Computed values

Compound, Space group, Functional, Result
Pd₂RhSb, F4̄3m, r2SCAN meta-GGA, imaginary part of the dielectric constant due to interband transitions at 0.5 eV 44; imaginary part of the dielectric constant due to interband transitions at 0.75 eV 13; imaginary part of the dielectric constant due to interband transitions at 1 eV 17; imaginary part of the dielectric constant due to interband transitions at 1.25 eV 22; imaginary part of the dielectric constant due to interband transitions at 1.5 eV 23; imaginary part of the dielectric constant due to interband transitions at 2 eV 12
HfPd₅, C2/m, r2SCAN meta-GGA, imaginary part of the dielectric constant due to interband transitions at 3 eV 18; imaginary part of the dielectric constant due to interband transitions at 5 eV 8.5
Sr₂Pd₃Sb₃, Immm, r2SCAN+rVV10, imaginary part of the dielectric constant due to interband transitions at 3 eV 9.4; imaginary part of the dielectric constant due to interband transitions at 5 eV 6.6
CaPd₅Sb₃, Cmcm, r2SCAN meta-GGA, imaginary part of the dielectric constant due to interband transitions at 3 eV 8.2; imaginary part of the dielectric constant due to interband transitions at 5 eV 6.0
Ba2La2Sb2O, I4/mmm, r2SCAN+rVV10, imaginary part of the dielectric constant due to interband transitions at 3 eV 7.8; imaginary part of the dielectric constant due to interband transitions at 5 eV 6.5
TiNb₂Ge₂, P4/mbm, r2SCAN meta-GGA, imaginary part of the dielectric constant due to interband transitions at 0.5 eV 59; imaginary part of the dielectric constant due to interband transitions at 0.75 eV 55; imaginary part of the dielectric constant due to interband transitions at 1 eV 45; imaginary part of the dielectric constant due to interband transitions at 1.25 eV 35; imaginary part of the dielectric constant due to interband transitions at 1.5 eV 29; imaginary part of the dielectric constant due to interband transitions at 2 eV 19
Sr₃Pd₂Pt₂Ga₄, P3̄m1, r2SCAN meta-GGA, imaginary part of the dielectric constant due to interband transitions at 3 eV 5.4; imaginary part of the dielectric constant due to interband transitions at 5 eV 3.5
La₂Au₃InGe₄, P4̄m2, r2SCAN meta-GGA, imaginary part of the dielectric constant due to interband transitions at 0.5 eV 73; imaginary part of the dielectric constant due to interband transitions at 0.75 eV 50; imaginary part of the dielectric constant due to interband transitions at 1 eV 35; imaginary part of the dielectric constant due to interband transitions at 1.25 eV 25; imaginary part of the dielectric constant due to interband transitions at 1.5 eV 25; imaginary part of the dielectric constant due to interband transitions at 2 eV 22